- cesium dysprosium manganese chloride (CsDyMnCl₆) (P312, #149): r²SCAN+U+rVV10 unit cell volume (Z = 1) 299.2 Å³, volume per atom 33.25 Å³